DFT results

formula & symmetry & theory & remark & result \\
\hline
sodium thallium oxide (NaTlO) & P6$_{3}$mc, #186 & r²SCAN & - & volume of the conventional unit cell (Z = 2) 121.1 Å³ \\
tungsten molybdenum chromium nitride (W$_{2}$MoCrN$_{4}$) & P-6m2, #187 & GGA-PBEsol & - & cell volume (8 atoms) 75.42 Å³ \\
PdN$_{2}$F$_{14}$ & I4/m, #87 & r2SCAN+D3(BJ) & - & conventional cell volume (34 atoms) 420.2 Å³ \\
TiC$_{3}$O$_{8}$ & Cmmm, #65 & GGA-PBE & doubtful: it relaxed to a cell whose proportions differ from the given one's by over 8% & unit cell volume (Z = 2) 238.3 Å³ \\
Hf$_{2}$LiNi$_{3}$Al$_{2}$ intermetallic & P3m1, #156 & MACE-MPA-0 (machine-learned potential) & - & conventional cell volume (Z = 1) 117.7 Å³ \\
PtRhSe4 & C2/m & r2SCAN+rVV10 & - & unit cell volume (12 atoms) 239.0 Å³ \\
hafnium zirconium phosphide (HfZr$_{3}$P$_{2}$) & I4mm, #107 & r2SCAN+SOC & - & volume of the conventional unit cell 219.2 Å³; number of formula units Z 2; volume per atom 18.27 Å³ \\
K$_{4}$BaP$_{2}$Se & I4/mcm, #140 & r²SCAN & - & conventional cell volume 1015 Å³; number of atoms in the cell 32 \\
InAl$_{5}$P$_{2}$As$_{4}$ & P3m1, #156 & r²SCAN & - & unit-cell volume (12 atoms) 274.7 Å³; volume per atom 22.89 Å³ \\
calcium titanium oxide (Ca$_{3}$TiO$_{5}$) & P-1, #2 & r²SCAN & - & unit cell volume 234.4 Å³; number of atoms in the cell 18 \\
Li$_{2}$AgAsS$_{4}$ & I-42m, #121 & optB88-vdW & - & cell volume V (Z = 2) 335.7 Å³ \\
silver sulfide (Ag$_{2}$S$_{3}$) & C2/c, #15 & HSE & - & volume of the unit cell (Z = 4) 538.0 Å³ \\
SnZr$_{2}$Se$_{3}$S$_{3}$ & P1, #1 & MACE-MPA-0+D3(BJ) (machine-learned potential) & - & volume of the conventional unit cell 216.0 Å³; number of formula units Z 1 \\
lithium beryllium germanide (Li$_{2}$BeGe) & F-43m, #216 & r²SCAN & - & cell volume 195.2 Å³; number of formula units Z 4; volume per atom 12.20 Å³ \\
NaNbS2 & P63/mmc & r²SCAN & - & unit-cell volume 142.4 Å³; number of formula units Z 2 \\
tantalum titanium carbide (Ta$_{2}$TiC$_{3}$) & P-3m1, #164 & r²SCAN & - & unit cell volume (6 atoms) 64.85 Å³; volume per atom 10.81 Å³ \\